Calculated properties

| Formula | Symmetry | Case | Theory | Remark | Result |
|---|---|---|---|---|---|
| triclinic Mg3ZnSi4N8 | P1 | - | mBJ | - | theoretical widest gap in the density of states around EF 4.983 eV; theoretical energy separation between the highest filled and lowest empty states 4.983 eV |
| orthorhombic CuTaO3 | Pnma | - | DFT (r2SCAN) | - | G 72.8 GPa; E 194 GPa; Poisson's ratio σ 0.34; density ρ 8.66 g/cm³; bulk modulus (K) 192 GPa; universal anisotropy factor AU 1.7 |
| BaAgScSe2S | Cmcm | - | r²SCAN with spin–orbit coupling | - | undoped a-axis Seebeck coefficient at 900 K -131 uV/K; Seebeck coefficient along b at zero doping and T = 600 K 162 uV/K; Seebeck coefficient along b at zero doping and T = 900 K 198 uV/K; intrinsic c-axis thermopower at 600 K 423 uV/K; intrinsic c-axis thermopower at 900 K 408 uV/K |
| triclinic Ba3SrSb2O9 | P-1 | n-type carriers | HSE06 with spin–orbit coupling | - | Seebeck coefficient at 900 K and a carrier concentration of 1e+18 cm⁻³ -523 uV/K; Seebeck coefficient at 900 K and a carrier concentration of 1e+19 cm⁻³ -327 uV/K; Seebeck coefficient at 900 K and a carrier concentration of 1e+20 cm⁻³ -145 uV/K |
| monoclinic La2YScSe6 | P2_1/c | - | r²SCAN+rVV10 | - | bulk modulus 64 GPa |
| tetragonal Cu2Ni2InSb | P-4m2 | SL with (m, n) = (2, 2) | M06-SX | - | theoretical Eg 0.00 eV |
| rhombohedral Y2ScInS6 | R3 | - | DFT (r2SCAN) | - | Vzz(Sc) -0.025 ×10²¹ V/m²; EFG asymmetry (Sc) 0.00; abs(CQ) for Sc 0.131 MHz; highest ν_NQR(Sc) 0.028 MHz; Vzz(In) 1.86 ×10²¹ V/m²; EFG asymmetry (In) 0.00 |
| orthorhombic EuPdZn | Pnma | - | DFT (r2SCAN) | - | unscreened plasma frequency 3.65 eV; RMS Fermi velocity 4.44 ×10⁵ m/s; ρ0λ product 18.4 ×10⁻¹⁶ Ω m²; minimum plasma energy ħω_p 3.29 eV; largest principal plasma frequency 4.16 eV; best-axis ρλ 14.5 ×10⁻¹⁶ Ω m² |
| film of ZrW2(111) on MgB9N(0001) | - | - | r²SCAN+rVV10 | this method failed a lab check: work of separation | ideal work of separation (W_sep) 5.87 J m-2 |
| orthorhombic La3ReO8 | Cmcm | - | DFT (r2SCAN) | - | mh* along c 3.8 m0; effective mass of holes in the b direction 4.8 m0; a-axis hole effective mass 5.0 m0 |
| orthorhombic HfPt6Ag | Cmmm | ordered Cmmm structure | DFT (PBEsol) | - | formation energy from the elements -0.54 eV atom⁻¹ |
| CdBeSe2 | Pmc21 | - | DFT (r2SCAN) | - | hull distance 53 meV atom⁻¹; cohesive energy per atom 3.28 eV atom⁻¹; density ρ 5.18 g/cm³ |